First-principles data

SnAu₂BaSe₃S (P1); r²SCAN and r²SCAN+rVV10; static permittivity 12.7
Hf₂ON₂ (P1); r²SCANh; static permittivity 23.6